{"compound": "yttrium zinc silicide (Y₆Zn₅Si)", "space_group": "Cmmm, #65", "method": "DFT (r2SCAN)", "N(EF) [per eV per atom]": 0.80}
{"compound": "neodymium sulfide (Nd₃S₄)", "space_group": "I4/mmm, #139", "method": "DFT (r2SCAN)", "remark": "4f moments left out", "magnetization M [μB/atom]": 0.0}
{"compound": "Ag₂Se₂O₇", "space_group": "P1̄, #2", "method": "DFT (r2SCAN)", "hole effective mass along a direction 24° from [101̄] [m0]": 4.4, "hole effective mass along a direction 4° from [111] [m0]": 5.8, "hole effective mass along a direction 20° from [11̄0] [m0]": 23}
{"compound": "Zr6AgTe2", "space_group": "P-62m", "method": "DFT (r2SCAN)", "lightness in the CIE L*a*b* color space": 78, "colour parameter a*": -1, "CIELAB b*": 4, "C* (CIELAB color)": 4}
{"compound": "Ti₂TlC MAX phase", "system": "free holes", "method": "r2SCAN+SOC", "remark": "The undoped crystal's own electrons and holes change the coefficient by 10 μV/K or more up to 10²¹ per cm³ at 300 K, up to 10²¹ at 600 K and up to 10²¹ at 900 K, and the second set's often at heavier doping and lower temperature too. Those values hang on the overlap, and on giving electrons and holes the same relaxation time. r2SCAN can close a real gap. HSE06 gives these bands no gap", "thermoelectric power at 600 K and a carrier density of 1e+18 cm⁻³ [μV/K]": 21, "thermoelectric power at 600 K and a carrier density of 1e+19 cm⁻³ [μV/K]": 21, "thermoelectric power at 600 K and a carrier density of 1e+20 cm⁻³ [μV/K]": 21, "thermoelectric power at 600 K and a carrier density of 1e+21 cm⁻³ [μV/K]": 21}
{"compound": "scandium telluride (Sc₂Te₃)", "space_group": "R3̄c, #167", "method": "r2SCAN+rVV10", "ratio of bulk modulus to shear modulus": 2.01, "longitudinal acoustic velocity [km/s]": 4.14, "transverse sound velocity [km/s]": 2.26, "average elastic wave velocity vm [km/s]": 2.52, "Debye temperature [K]": 242, "amorphous limit of the lattice thermal conductivity [W/m-K]": 0.50}
{"compound": "Sc-Mg-Pd-Ga compound Sc₅Mg₂Pd₂Ga", "space_group": "P4/mbm, #127", "method": "DFT (r2SCAN)", "width of the hyperbolic region [eV]": 0.00, "mean imaginary dielectric constant ε₂ due to interband transitions at wavelengths of 800 to 2500 nm": 35}
{"compound": "C18H10CuN4O4", "space_group": "P-1", "system": "(01-1) surface, ending in H (out of CuCONH) over CH, CH (out of C2H), C (out of C2H), N, C, CuCON (out of CuCONH) and C", "method": "r2SCAN+rVV10", "outward relaxation of surface H atoms relative to the slab center [Å]": -0.04}
{"compound": "amorphous Nb71Te29 oxide", "method": "r2SCAN with HSE06's shift", "remark": "a learned potential made the glass", "calculated Tauc optical gap [eV]": 3.920, "refractive index at a wavelength of 633 nm": 2.181}
{"compound": "film of orthorhombic AuSn₄(010) on cubic CdTe(100)", "method": "r2SCAN+rVV10", "shortest interfacial contact distance [Å]": 2.86, "interface dipole barrier [eV]": -0.14}
{"compound": "Ba-Ca-In-Al compound Ba₄CaInAl₅", "space_group": "P6̄m2, #187", "method": "DFT (r2SCAN)", "average partial charge on barium by Bader partitioning [e]": 1.04, "average partial charge on calcium by Bader partitioning [e]": 1.30, "average partial charge on indium by Bader partitioning [e]": -2.17, "average partial charge on aluminum by Bader partitioning [e]": -0.66}
{"compound": "zinc manganese iridium oxide (ZnMnIrO₆)", "space_group": "P3̄1c, #163", "system": "at a temperature of 600 K", "method": "r2SCAN+U", "median mean free path of heat carriers [nm]": 21, "median group velocity of heat-carrying phonons [km/s]": 3.0, "thermal-conductivity-weighted median phonon lifetime [ps]": 6.4}
{"compound": "nickel cadmium fluoride (NiCdF₆)", "space_group": "R3̄, #148", "system": "uniaxial strain ∥ [0001]: +2%, transverse dimensions constant", "method": "HSE06+BSE", "spectral position of the lowest-energy bright exciton [eV]": 2.949}
{"compound": "barium tin sulfide (Ba₄SnS₅)", "space_group": "R3̄m, #166", "method": "r2SCAN+rVV10", "volume per atom [Å3/atom]": 31}
{"compound": "Be₂Mg₂Se₃S", "space_group": "Cm, #8", "method": "DFT-PBEsol", "lowest optical phonon frequency at Γ (imaginary shown as negative) [cm⁻¹]": 56.38, "⟨ε∞⟩": 5.367, "long-wavelength index of refraction (isotropic average)": 2.317}
{"compound": "francium nickel fluoride (Fr₂NiF₄)", "space_group": "I4/mmm, #139", "method": "r2SCAN+U", "in-plane (ab) hole effective mass [m0]": 4.7}
{"compound": "actinium neptunium oxide (Ac₆NpO₁₂)", "space_group": "R3̄, #148", "method": "r2SCAN+U", "actinium electric field gradient (Vzz) [×10²¹ V/m²]": -38.2, "(Vxx − Vyy)/Vzz at the Ac site": 0.68}
{"compound": "iron oxide (Fe₁₁O₁₂)", "space_group": "P1̄, #2", "method": "r2SCAN+U, by a search for non-collinear orders", "net magnetic moment (non-collinear calculation) [μB per formula unit]": 0.00}
{"compound": "In₂SiS", "space_group": "I4̄2d, #122", "system": "(110) slab", "method": "the study of adsorption in HSE06+D4 (starting from r2SCAN's structures)", "energy of adsorption of CO from the D4-corrected HSE06 hybrid functional [eV]": -0.68}
{"compound": "rubidium copper iridium chloride (RbCuIrCl₆)", "space_group": "C2, #5", "method": "r2SCAN+rVV10", "magnetization M [μB/atom]": 0.1}
{"compound": "strontium manganese aluminum telluride (Sr₂MnAlTe₅)", "space_group": "Cmc2₁, #36", "method": "r2SCAN+rVV10", "stiffness coefficient c11 [GPa]": 68.5, "stiffness coefficient c12 [GPa]": 19.8, "stiffness coefficient c13 [GPa]": 19.0, "stiffness coefficient c22 [GPa]": 25.7, "stiffness coefficient c23 [GPa]": 18.3, "stiffness coefficient c33 [GPa]": 41.9}
{"compound": "76SnO₂–24SiO₂ glass (mol%)", "method": "r2SCAN+rVV10", "remark": "a learned potential made the glass", "harmonic vibrational heat capacity per unit mass at 500 K [J g⁻¹ K⁻¹]": 0.502, "harmonic vibrational heat capacity per unit mass at 600 K [J g⁻¹ K⁻¹]": 0.523}
{"compound": "indium gallium aluminum phosphide (InGa₃AlP₅)", "space_group": "R3m, #160", "method": "SevenNet-l3i5 (machine-learned potential)", "lowest optical phonon frequency at Γ (imaginary shown as negative) [cm⁻¹]": 47.84}
{"compound": "NaOsCl6", "space_group": "P42/m", "method": "r2SCAN+rVV10", "electron DOS effective mass [m0]": 7.7, "conduction band effective density of states Nc at 300 K [cm⁻³]": 5.4e+20, "splitting between the lowest CB and the next like-spin CB [eV]": 0.00, "mh* [m0]": 8.4, "hole DOS effective mass [m0]": 6.1, "VB effective density of states at 300 K [cm⁻³]": 3.8e+20}